a dielectric-dependent hybrid + SOC run on BiScO3/PbHfO3 on PbHfO3(001) (remark: this method failed a lab check: barrier for electrons) finished: electron barrier from the first layer into the second = 0.241 eV
r²SCAN+rVV10 run on orthorhombic Cs₂HgI [Cmcm] finished: colour CIELAB (L*) = 35, colour CIELAB (a*) = 8, colour CIELAB (b*) = 4, colour CIELAB (C*) = 9
HSEsol run on cubic K₃AlF₆, (001) biaxial strain, ε = -2% finished: calculated band gap = 8.62 eV
hybrid DFT (HSE06) run on orthorhombic (NH₄)₂Se₂ [Amm2] finished: calculated band gap = 1.40 eV
r²SCAN+rVV10 run on monoclinic Cs₃AcNp₂Te₆ [C2/m] finished: site moments (Np) = 3.87 μB
DFT (r2SCAN) run on monoclinic Tb₂Cr₂C₃ [C2/m] (remark: metallic, and in good metals electrons carry most of the heat) finished: bulk over shear modulus = 2.07, longitudinal sound speed = 5.63 km/s, transverse sound speed = 3.05 km/s, mean sound speed = 3.40 km/s, Debye temperature = 425 K, minimum lattice thermal conductivity = 1.1 W/(m K)
r²SCAN+rVV10 run on cubic MnPo [F4̄3m], temperature: 300 finished: share of the heat-carrying phonons' scattering that is by four-phonon collisions at 300 K by the Boltzmann equation in r2SCAN = 52.0 %, free path beyond which half of the heat is carried at 300 K by the Boltzmann equation in r2SCAN = 205.6 nm
r²SCAN+U run on tetragonal ZnNiTiO₄ [P4₁22] finished: largest spin moment within a sphere = 1.68 μB, best other order less best altermagnet = -5.4 meV per magnetic atom
DFT (r2SCAN) run on monoclinic InSbS [Cm] (remark: signs depend on the cell's orientation) finished: second-harmonic coefficient (d33) = 58.8 pm/V, second-harmonic coefficient (d11) = 46.1 pm/V, second-harmonic coefficient (d31) = 20.8 pm/V, second-harmonic coefficient (d13) = -15.2 pm/V, second-harmonic coefficient (d32) = -10.2 pm/V, second-harmonic coefficient (d12) = -10.0 pm/V
AM05 run on Au2Ag6Bi [Immm], at 3 GPa (remark: doubtful: the k-mesh, or the interpolation on it, may be too coarse) finished: density of states within about 0.2 eV of the Fermi level = 0.251 states/eV per atom
DFT (r2SCAN) run on rhombohedral Y₂Fe₂Ni₁₅ [R3̄m] finished: mean Bader charge (Y) = 1.75 e, mean Bader charge (Fe) = 0.41 e, mean Bader charge (Ni) = -0.29 e
DFT (r2SCAN) run on tetragonal LaAuZnGe₂ [I4̄m2] finished: formation energy = -0.59 eV per atom
DFT (r2SCAN) run on tetragonal BaLa₂Ta₂N₆ [I4/mmm] finished: bulk over shear modulus = 1.86, longitudinal sound speed = 5.37 km/s, transverse sound speed = 3.01 km/s, mean sound speed = 3.35 km/s, Debye temperature = 394 K, minimum lattice thermal conductivity = 0.99 W/(m K)
PET-OMat-S (machine-learned potential) run on rhombohedral Pd₃Ni₃Ag₂AuSn₆ [R3] finished: lowest optical phonon at the zone centre (negative if imaginary) = 42.65 cm⁻¹
DFT (r2SCAN) run on tetragonal Ta₂CN [P4/mmm] finished: plasma frequency = 9.39 eV, rms Fermi velocity = 10.1 ×10⁵ m/s, resistivity times mean free path = 5.73 ×10⁻¹⁶ Ω m², lowest plasma frequency = 9.22 eV, highest plasma frequency = 9.47 eV, resistivity times mean free path along best axis = 5.73 ×10⁻¹⁶ Ω m²
r²SCAN+U+rVV10 run on RbCrCl3 [C2/c] finished: elastic constant (C11) = 36.9 GPa, elastic constant (C12) = 12.5 GPa, elastic constant (C13) = 10.0 GPa, elastic constant (C22) = 39.4 GPa, elastic constant (C23) = 9.4 GPa, elastic constant (C33) = 43.2 GPa
hybrid DFT (HSE06) run on monoclinic NaIn₂PaBr₈ [P2/m] finished: calculated least direct gap = 1.33 eV, calculated band gap with spin-orbit coupling = 1.13 eV, calculated least direct gap with spin-orbit coupling = 1.13 eV
DFT (r2SCAN) run on rhombohedral Co₂Pt₂Ni₃ [R3̄m] finished: density of states within about 0.4 eV of the Fermi level = 1.035 states/eV per atom, spin polarisation near the Fermi level = -71.04 %, largest spin moment on one atom = 2.067 μB
DFT (r2SCAN) run on tetragonal Mn₂Pd₉Zn [P4/mmm] finished: mean Bader charge (Mn) = 0.98 e, mean Bader charge (Pd) = -0.28 e, mean Bader charge (Zn) = 0.57 e
SevenNet-0 (machine-learned potential) run on cubic Ba₄Ag [Pm3̄m] finished: bulk modulus = 10 GPa
hybrid DFT (HSE06) run on elpasolite Rb₂KHoF₆ [Fm3̄m], holes (remark: The holes are so heavy that they may hop rather than move in bands, which the calculation assumes) finished: Seebeck coefficient at 600 K (doping 1e+18 per cm³) = 939 μV/K, Seebeck coefficient at 600 K (doping 1e+19 per cm³) = 740 μV/K, Seebeck coefficient at 600 K (doping 1e+20 per cm³) = 542 μV/K, Seebeck coefficient at 600 K (doping 1e+21 per cm³) = 343 μV/K
r²SCAN+rVV10 with HSE06 band edges run on triclinic YPSe₃S [P1̄], N incorporated on the Se sublattice, 2i site at (0.12, 0.53, 0.77) finished: zero phonon line (electron capture at charge 0) = 1.35 eV, relaxation energy (electron capture at charge 0) = 0.48 eV, mean phonon energy (electron capture at charge 0) = 33 meV, lower bound on the Huang Rhys factor (electron capture at charge 0) = 14.4, classical barrier to nonradiative capture (electron capture at charge 0) = 0.39 eV, emission peak if radiative (electron capture at charge 0) = 0.87 eV
DFT-PBEsol run on rhombohedral Nb₃Mo₃AgAl [R3] finished: lowest optical phonon at the zone centre (negative if imaginary) = 106.4 cm⁻¹
DFT (r2SCAN) run on tetragonal FeCo₃ [P4/mmm] finished: field gradient Vzz (Fe) = 2.21 ×10²¹ V/m², field gradient's asymmetry (Fe) = 0.00
DFT (r2SCAN) run on orthorhombic Ba₂Ta₂O₇ [Cmcm], 300 K finished: cubic forces at classical thermal displacements percent of harmonic = 15, four phonon percent of heat carrying phonons scattering = 7, tunnelling percent of conductivity = 14
r²SCAN+rVV10 run on film of cubic iron(110) on cubic lanthanum(111) finished: work of separation = 3.17 J/m², shortest distance across = 2.73 Å, contact potential = 1.45 eV
r²SCAN+rVV10 run on KTlRuBr6 [P-31c] finished: quadrupole coupling size (Br) = 227 MHz, highest NQR line (Br) = 119 MHz
DFT (r2SCAN) run on TlMgRu2O8 [C2/m] finished: sizes of spin moments (with spin-orbit coupling, Ru) = 0.59 μB, sizes of spin moments (with spin-orbit coupling, O) = 0.13 μB, net spin moment (with spin-orbit coupling) = 2.99 μB per formula unit
r²SCAN with HSE06 band edges run on hexagonal Ca₂CuZn₂P₃ [P6₃/mmc], H interstitial, under the most favorable growth conditions for the defect finished: formation energy with Fermi level in mid gap = 1.09 eV
r²SCAN+rVV10 run on 3R-MoSe₂, neutral Mo vacancy, molybdenum chemical potential at its upper limit finished: unrelaxed formation energy = 6.19 eV, change of net moment = 0.0 μB
DFT-PBEsol run on D019 Fe₃Ge [P6₃/mmc], (0001) biaxial strain, ε = -3.6% finished: calculated band gap = 0.00 eV
DFT (r2SCAN) run on monoclinic La₁₂Cu₆O₂₅ [C2] finished: energy above hull = 40 meV/atom, cohesive energy = 6.08 eV/atom, density = 7.10 g/cm³